DFT results

| Crystal | Space group | Theory | Remark | Magnetic moment per formula unit [μB] |
|---|---|---|---|---|
| BaGeC | Cmcm | r2SCAN meta-GGA | - | 0.00 |
| Rh3NiGa2 | P4/mmm | HSE06 hybrid DFT | - | 1.98 |
| CsK<sub>2</sub>Sb | Fm-3m | r2SCAN meta-GGA | - | 0.00 |
| LiLaTc<sub>2</sub>O<sub>6</sub> | R3 | r2SCAN meta-GGA | - | 0.00 |
| imiterite (Ag2HgS2) | P21/c | r2SCAN meta-GGA | - | 0.00 |
| Mn<sub>3</sub>FeGe<sub>2</sub> | Amm2 | r2SCAN meta-GGA | - | 0.00 |
| Mg<sub>3</sub>WO<sub>6</sub> | P2<sub>1</sub>/c | r2SCAN meta-GGA | - | 0.00 |
| CaB<sub>2</sub>C<sub>2</sub> | I4/mcm | r2SCAN meta-GGA | - | 0.00 |
| AgHgInS3 | C2221 | r2SCAN+rVV10 | - | 0.00 |
| Mn<sub>3</sub>ZnS<sub>2</sub>Te<sub>2</sub> | R3m | DFT (PBEsol) | not the ground state | 14.47 |
| IrNiCu2 | P3m1 | r2SCAN meta-GGA | another spin order may be lower | 1.08 |
| NH4In2Br3 | P2 | r2SCAN meta-GGA | - | 0.00 |
| LiBaCuGeSe<sub>4</sub> | I-4 | r2SCAN+rVV10 | - | 0.00 |
| Na3MgPd2Hg4 | P4/mbm | DFT (PBEsol) | - | 0.00 |
| Ca2MnN2 | C2/m | r2SCAN+rVV10 | - | 0.00 |
| Te2S5 | P-1 | r2SCAN+rVV10 | - | 0.00 |
| Sc6Ir2O | P21/c | r2SCAN meta-GGA | - | 0.00 |
| cubic RbZnF<sub>3</sub> | - | r2SCAN meta-GGA | - | 0.00 |
| Ta<sub>3</sub>Nb<sub>2</sub>C<sub>5</sub> | I4/mmm | r2SCAN meta-GGA | - | 0.00 |
| BaCuGa<sub>3</sub>N<sub>4</sub> | Cm | r2SCAN meta-GGA | - | 0.00 |
| double perovskite Ba<sub>2</sub>LuSbO<sub>6</sub> | - | r2SCAN meta-GGA | - | 0.00 |
| Sr<sub>2</sub>SbTeI<sub>5</sub> | C2/m | r2SCAN+rVV10 | - | 0.00 |
| BaSrRuTiO6 | P42/mmc | DFT (PBE) | doubtful | 0.21 |
| Sc2CoSi2 | C2/m | r2SCAN meta-GGA | the magnetic order is undecided | 0.11 |
| half-Heusler YPtSb | - | DFT (PBEsol) | - | 0.00 |
| 3R-Y<sub>2</sub>Ni<sub>7</sub> | - | r2SCAN meta-GGA | the magnetic order is undecided | 1.72 |
| LiCo<sub>2</sub> | Fd-3m | r2SCAN meta-GGA | - | 3.35 |
| UGeO<sub>4</sub> | I4<sub>1</sub>/a | HISS | other calculations of this phase find no net moment | 2.00 |
| MgCoSn<sub>2</sub>O<sub>6</sub> | R3 | DFT (PBEsol) | another spin order may be lower | 3.00 |
| Cs<sub>5</sub>Rb<sub>3</sub>Ca<sub>4</sub>Cl<sub>16</sub> | P4mm | r2SCAN+rVV10 | - | 0.00 |
| Al<sub>4</sub>BiSb<sub>3</sub> | Pmn2<sub>1</sub> | r2SCAN+rVV10 | - | 0.00 |
| PON | Pnma | r2SCAN meta-GGA | - | 0.00 |